Calculated properties

We ran DFT (PBEsol) on SnVTi (space group I4/mmm, tetragonal) and found that its unit cell volume is 207.4 Å³ and its number of formula units Z is 4.
When NiAu2O4 (space group I41/a) is calculated with DFT (PBE), the cell volume V (Z = 4) is 343.1 Å³ and the volume per atom is 12.25 Å³.
When CoKIO6 (space group P312, trigonal) is calculated with r2SCAN meta-GGA, the unit cell volume is 129.8 Å³ and the number of formula units Z is 1.
When Nb4C5 (space group I4/m) is calculated with DFT (PBEsol), the volume of the unit cell (Z = 2) is 213.3 Å³.
When Se (selenium) (space group Cmme, orthorhombic) is calculated with r2SCAN+D3(BJ)-ATM, the unit cell volume (8 atoms) is 240.0 Å³ and the volume per atom is 30.00 Å³.
When hexagonal tungsten carbide (space group P-6m2, hexagonal) is calculated with DFT (PBEsol), the volume of the unit cell is 20.64 Å³ and the number of formula units Z is 1.
When seifertite (silica) (space group Pbcn, orthorhombic) is calculated with SevenNet-0 (machine-learned potential), the volume of the unit cell (12 atoms) is 94.74 Å³.
When Fe3Si (triiron silicide) (space group Fm-3m, cubic) is calculated with DFT (PBEsol), the cell volume V (16 atoms) is 168.9 Å³ and the volume per atom is 10.56 Å³.
We ran r2SCAN meta-GGA on Zn2Ba2As2O (space group C2/m, monoclinic) and found that its unit cell volume (Z = 2) is 318.8 Å³.
When SnPb2F8 (space group C2/m, monoclinic) is calculated with HSE06 hybrid DFT, the unit cell volume is 378.3 Å³, the number of atoms in the cell is 22 and the volume per atom is 17.19 Å³.
When Zn3Cd2Se3Te2 (space group R3m, rhombohedral) is calculated with PET-OMAD-S (machine-learned potential), the unit cell volume (hexagonal axes, 30 atoms) is 806.7 Å³.
When Ga3ScN4 (space group Pmn2_1, orthorhombic) is calculated with r2SCAN meta-GGA, the cell volume is 193.9 Å³ and the number of formula units Z is 2.
We ran r2SCAN meta-GGA on Zr15Hf4ScLiO39 (space group P1, triclinic) and found that its unit-cell volume (Z = 1) is 705.6 Å³ and its volume per atom is 11.76 Å³.
We ran r2SCAN meta-GGA on AcRhH3 (space group Pm-3m) and found that its volume of the unit cell is 58.65 Å³ and its number of formula units Z is 1.
We ran r2SCAN meta-GGA on K2SrO4 (space group I-42d, tetragonal) and found that its volume of the conventional unit cell is 507.9 Å³ and its number of atoms in the cell is 28.
When SnNiCu2 (space group Pm, monoclinic) is calculated with DFT (PBE), the cell volume V (Z = 2) is 114.1 Å³.